Computed values

Crystal, Space group, System, Method, Remark, Result
a-HfO2/Au3Ni interface, -, -, r2SCAN with HSE06 band edges, a learned potential made the glass; doubtful, Schottky barrier to the valence band 3.192 eV
chromium tetrafluoride (CrF4), No. 14, -, r2SCAN+rVV10, -, calculated E_g 0.52 eV
gold(III) oxide (Au2O3), No. 43, H_i center, r2SCAN with HSE06 band edges, further charges may be stable, number of unpaired electrons per defect of charge +1 0.00; number of unpaired electrons per defect of charge 0 1
RaSr2Te3, No. 164, -, HSE06, -, calculated minimum vertical gap between the valence and conduction bands 3.01 eV; calculated energy gap including spin-orbit interaction 2.11 eV; calculated SOC-corrected minimum direct gap 2.71 eV
ScVO4, Cmcm, "V vacancy, in the growth that favours it most", r2SCAN with HSE06 band edges, further charges may be stable, defect formation energy E^f for a mid-gap Fermi level 5.95 eV
CaScAu2, No. 123, -, r2SCAN, -, bandwidth of hyperbolic dispersion 0.00 eV; average interband dielectric loss factor ε″ over the 800–2500 nm band 23
Sr2Cu5Ga4, No. 69, -, r2SCAN, -, nearest-neighbour bond length d(Cu–Ga) 2.46 Å; nearest-neighbour bond length d(Sr–Ga) 3.16 Å
CdMn2SnO6, No. 146, -, r2SCAN+U, -, mean Bader basin volume V_Bader of Cd 14.1 Å3; mean Bader basin volume V_Bader of Mn 8.2 Å3; mean Bader basin volume V_Bader of Sn 10.4 Å3; mean Bader basin volume V_Bader of O 12.4 Å3
Li7NbO6, No. 146, self-trapped electron polaron, r2SCAN, "The perfect crystal gains by a distortion that a defect or a carrier set off in another calculation, so it is probably unstable at 0 K, and these numbers are for the undistorted form", trapping energy 0.83 eV; depth of the level below the bottom of the conduction band 1.93 eV; lattice deformation energy 1.10 eV
Zr2Nb3W, No. 166, -, r2SCAN, -, electron occupation of the 4d subshell per zirconium atom 2.9; occupied Zr 4d band centre relative to E_F -1.11 eV; electron occupation of the 4d subshell per niobium atom 4.3; occupied Nb 4d band centre relative to E_F -1.55 eV; electron occupation of the 5d subshell per tungsten atom 5.0; occupied W 5d band centre relative to E_F -1.62 eV
VPt, No. 123, -, r2SCAN + SOC, -, local orbital moment on V for spin quantisation along the c axis -0.003 μ_B; orbital contribution to the V magnetic moment with spins oriented along the a axis 0.009 μ_B
PbNiBiF, P4/nmm, -, HSE06, -, calculated E_g 0.00 eV
RbBiHgCl6, No. 163, -, r2SCAN+rVV10, -, principal component of the electric field gradient at the rubidium site -0.40 ×10²¹ V/m²; (V_xx − V_yy)/V_zz at the Rb site 0.00; absolute value of eQV_zz/h at the rubidium nucleus 1.30 MHz; highest zero-field quadrupole resonance frequency of the Rb nuclei 0.652 MHz; principal component of the electric field gradient at the bismuth site 0.70 ×10²¹ V/m²; (V_xx − V_yy)/V_zz at the Bi site 0.00
YIn2GeTe4, No. 10, -, r2SCAN+rVV10, -, ε_1 at 633 nm 14; imaginary permittivity ε″ at 633 nm 24
ScZrGa6, P4/mmm, -, r2SCAN, -, elastic stiffness C11 141 GPa; elastic stiffness C12 78.1 GPa; elastic stiffness C13 64.4 GPa; elastic stiffness C33 153 GPa; elastic stiffness C44 33.0 GPa; elastic stiffness C66 43.4 GPa
Cu2CdSiS4, No. 31, (010) surface plane, r2SCAN, -, VBM depth below vacuum 5.29 eV
Sc4C2F, No. 166, -, r2SCAN, -, electron population outside the atomic regions per formula unit 0.18
La4FeGa3O12, No. 2, -, r2SCAN+U, -, valence-band separation E_v1 − E_v2 within the VBM spin channel 0.19 eV
C13H15N3O5, No. 2, -, r2SCAN+rVV10, -, mean Bader basin volume V_Bader of C 9.0 Å3; mean Bader basin volume V_Bader of H 4.2 Å3; mean Bader basin volume V_Bader of O 17.4 Å3; mean Bader basin volume V_Bader of N 16.5 Å3
Li2SiS3, No. 9, -, r2SCAN, without LO-TO splitting, highest optical phonon frequency at Γ 596 cm⁻¹
YGa, No. 63, -, r2SCAN, without LO-TO splitting, highest optical phonon frequency at Γ 203 cm⁻¹
defect chalcopyrite mercury thiogallate, -, -, vdW-DF3-opt2, -, E_form -0.57 eV/atom
Hg3Tl2S2, No. 65, -, r2SCAN+rVV10 shifted to the HSE06 gap, -, "calculated blueshift of the absorption onset from the bandgap 1.07 eV; direct absorption onset at α = 10 μm⁻¹ 2.04 eV; linear absorption coefficient (direct transitions, 589 nm) 16 per μm; photovoltaic efficiency limit of a 0.5 μm film from direct optical transitions 9.7 %"
Y4Ru2Pt, No. 166, -, r2SCAN, -, bulk modulus 95 GPa